1. monoclinic Au5Pt [No. 12]: EAM (force field) unit cell volume 213.1 Å³, number of formula units Z 2, volume per atom 17.76 Å³